Simulation summary

[r2SCAN+U] Cr3(PO4)2 (space group P-1): E_hull = 40 meV atom⁻¹, ρ = 3.71 g cm⁻³
[r2SCAN+U] VGaBeO4 (space group Cmcm): E_hull = 60 meV atom⁻¹, ρ = 4.87 g cm⁻³
[r2SCAN+rVV10] ScAgRbCl5 (space group C2/c): E_hull = 44 meV atom⁻¹, E_coh per atom = 3.84 eV per atom, ρ = 3.14 g cm⁻³
[r2SCAN+rVV10] CdCuCs2Br6 (space group I4/mmm): E_hull = 27 meV atom⁻¹, E_coh per atom = 2.87 eV per atom, ρ = 4.87 g cm⁻³
[r2SCAN] PtSiS (space group P213): E_hull = 36 meV atom⁻¹, E_coh per atom = 5.23 eV per atom, ρ = 8.65 g cm⁻³, E_form (SOC) = -0.781 eV per atom
[r2SCAN+rVV10] Sr2Cs3Cl7 (space group I4/mmm): E_hull = 35 meV atom⁻¹, E_coh per atom = 3.90 eV per atom, ρ = 3.07 g cm⁻³
[r2SCAN+rVV10] InSb3S6 (space group P2_1/m): E_hull = 104 meV atom⁻¹, E_coh per atom = 3.28 eV per atom, ρ = 4.04 g cm⁻³, E_form (SOC) = -0.327 eV per atom
[r2SCAN+rVV10] TmPm3Li4Te8 (space group R-3m) (remark: 4f levels left out): E_hull = 0.0 meV atom⁻¹, ρ = 5.87 g cm⁻³, E_form (SOC) = -1.507 eV per atom
[r2SCAN] TeO2 (space group C2): E_hull = 35 meV atom⁻¹, E_coh per atom = 3.67 eV per atom, ρ = 5.55 g cm⁻³, E_form (SOC) = -1.004 eV per atom; vs experiment: TeO2 (P41212): cohesive energy 3.57 eV per atom (heats of formation), formation enthalpy -77.3 kcal/mol (298 K); TeO2 (paratellurite, P41212): density 6.017 g/cm³ (calculated from X-ray cell)
[r2SCAN+rVV10] IrSnK3Cl8 (space group Pmn2_1): E_hull = 45 meV atom⁻¹, E_coh per atom = 3.51 eV per atom, ρ = 3.44 g cm⁻³, E_form (SOC) = -1.639 eV per atom
[r2SCAN+rVV10] Rb3CeY2S6 (space group C2/m): E_hull = 4 meV atom⁻¹, E_coh per atom = 4.99 eV per atom, ρ = 3.81 g cm⁻³
[r2SCAN] copper niobate (space group P-1): E_hull = 31 meV atom⁻¹, E_coh per atom = 6.14 eV per atom, ρ = 5.13 g cm⁻³; vs experiment: CuNb2O6 (phase not stated): density 5.6 g/cm³
[r2SCAN+rVV10] UPbF7 (space group P-1): E_hull = 0.0 meV atom⁻¹, E_coh per atom = 5.13 eV per atom, ρ = 7.38 g cm⁻³, E_form (SOC) = -3.405 eV per atom
[r2SCAN+rVV10] TlDyIn2Cl6 (space group R3) (remark: 4f levels left out): E_hull = 57 meV atom⁻¹, ρ = 4.46 g cm⁻³, E_form (SOC) = -1.685 eV per atom
[r2SCAN+rVV10] RbGeI2Br (space group Cm): E_hull = 31 meV atom⁻¹, E_coh per atom = 2.82 eV per atom, ρ = 4.23 g cm⁻³, E_form (SOC) = -0.950 eV per atom
[r2SCAN+U] BaVP2O8 (space group C2/m): E_hull = 0.0 meV atom⁻¹, ρ = 3.86 g cm⁻³
[r2SCAN] CuY3Se6 (space group P2_1/m): E_hull = 22 meV atom⁻¹, E_coh per atom = 4.81 eV per atom, ρ = 5.75 g cm⁻³
[r2SCAN+rVV10] C14H18 (space group P2_1/c): E_hull = 247 meV atom⁻¹, E_coh per atom = 4.62 eV per atom, ρ = 1.21 g cm⁻³
[r2SCAN+rVV10] C4H8Li2N8O10 (space group P-1): E_hull = 493 meV atom⁻¹, E_coh per atom = 4.26 eV per atom, ρ = 1.95 g cm⁻³
[r2SCAN+U+rVV10] MnNi2Br6 (space group C2/m): E_hull = 8 meV atom⁻¹, ρ = 4.85 g cm⁻³
[r2SCAN] K3Ac(BO3)2 (space group P-3m1): E_hull = 0.0 meV atom⁻¹, E_coh per atom = 5.59 eV per atom, ρ = 3.89 g cm⁻³, E_form (SOC) = -2.633 eV per atom
[r2SCAN+U+rVV10] MoF4 (space group P1): E_hull = 22 meV atom⁻¹, ρ = 4.63 g cm⁻³
[r2SCAN] Ba7BrClF12 (space group P-6): E_hull = 3 meV atom⁻¹, E_coh per atom = 5.30 eV per atom, ρ = 5.23 g cm⁻³
[r2SCAN+rVV10] C35H30BrFN4O4 (space group P1): E_hull = 239 meV atom⁻¹, E_coh per atom = 5.10 eV per atom, ρ = 1.46 g cm⁻³